Simulation summary

Q: What does r2SCAN+U give for a (1 0 0)-oriented surface of Sr15HgCo8Nb8O48 (space group No. 82) (no spin)?
A: The surface energy σ is 1.5 J m⁻².